Task: estimate the r2SCAN result for LuScAs2O8 (space group I-4m2).
Answer: a-axis length 6.853 Å, c-axis lattice parameter 6.169 Å, D_calc 5.706 g/cc, mean distance to the closest neighbouring atom 1.772 Å, distance from arsenic to the closest atom in its first coordination shell 1.682 Å and maximum first-shell bond length around arsenic 1.689 Å

Task: estimate the HSE06 result for substitutional phosphorus on the selenium site (P_Se) (next to 3 Cu and 1 Ta) in Cu6TaNbSe8 (space group No. 119) (1 in every 16 substituted).
Answer: substitutional energy 2.06 eV

Task: estimate the r2SCAN result for TiIrSi (space group No. 62).
Answer: 3d orbital population per Ti atom (occupied states) 2.9, DOS-weighted average of E − EF over occupied Ti 3d states -2.14 eV, 5d orbital population per Ir atom (occupied states) 8.1, DOS-weighted average of E − EF over occupied Ir 5d states -3.85 eV, 3p orbital population per Si atom (occupied states) 3.0 and DOS-weighted average of E − EF over occupied Si 3p states -4.38 eV

Task: estimate the HSE06+SOC result for the CdSe/AlSb interface on a (110) GaSb substrate.
Answer: VBO (first layer relative to the second layer) -1.24 eV, calculated Eg(first layer) 1.39 eV and calculated Eg(second layer) 1.43 eV

Q: What does r2SCAN give for Na6CoS4 (space group No. 186)?
A: The electron effective mass in the ab plane is 5.5 m₀ and the electron effective mass along the c axis is 7.8 m₀.

Q: What does r2SCAN give for the (310) surface of Y2MnO4(AsO4) (space group No. 119)?
A: The surface energy is 0.83 J m⁻².

Task: estimate the r2SCAN result for Y3RhSi2 (space group No. 62).
Answer: electric field gradient (EFG) Vzz at rhodium nuclei 17.8 ×10²¹ V/m² and Rh quadrupolar asymmetry parameter ηQ 0.03

Task: estimate the r2SCAN result for the (010) surface of BaCu(SeO3)2 (space group C2/c) (ending in half a plane of O over half a plane of O and 2 O).
Answer: outward displacement of the outermost O atoms relative to the slab centre -1.50 Å

Task: estimate the r2SCAN result for Cd3O2 (space group No. 9).
Answer: enthalpy of formation -0.92 eV/atom

Task: estimate the r2SCAN result for MgNi2Zn3 (space group No. 191).
Answer: electric field gradient (EFG) Vzz at nickel nuclei -2.87 ×10²¹ V/m², Ni quadrupolar asymmetry parameter ηQ 0.23, Ni quadrupolar coupling constant CQ (absolute value) 11.2 MHz and highest Ni NQR frequency 5.67 MHz

Q: What does r2SCAN+rVV10 give for Sr7Sb3O2 (space group I4/mmm)?
A: The electric field gradient (EFG) Vzz at oxygen nuclei is 1.99 ×10²¹ V/m², the O quadrupolar asymmetry parameter ηQ is 0.00, the O quadrupolar coupling constant CQ (absolute value) is 1.23 MHz and the highest O NQR frequency is 0.370 MHz.

Task: estimate the r2SCAN+rVV10 result for NaBaSbS3 (space group P21/c).
Answer: Ba quadrupolar coupling constant CQ (absolute value) 12.2 MHz, highest Ba NQR frequency 6.10 MHz, electric field gradient (EFG) Vzz at antimony nuclei -25.7 ×10²¹ V/m², Sb quadrupolar asymmetry parameter ηQ 0.17, Sb quadrupolar coupling constant CQ (absolute value) 338 MHz and highest Sb NQR frequency 101 MHz

Q: What does r2SCAN+rVV10 give for Na2Pt(OH)6 (space group No. 147) (temperature: 300 K)?
A: The upper cut-off frequency enclosing 50% of the integrated spectral thermal conductivity κ(ω) for 100 nm grains is 60 cm^-1 and the upper cut-off frequency enclosing 90% of the integrated spectral thermal conductivity κ(ω) for 100 nm grains is 183 cm^-1.

Task: estimate the r2SCAN result for Ca2Rh2Zn3 (space group C2/m).
Answer: enthalpy of formation -0.48 eV/atom

Task: estimate the M06 result for Ga3AlAs2Sb2 (space group Pmm2).
Answer: calculated band gap Eg 1.47 eV

Q: What does r2SCAN give for CaZn3Ge2 (space group No. 12)?
A: The real dielectric function ε1(633 nm) is 11 and the imaginary permittivity ε″ at 633 nm is 29.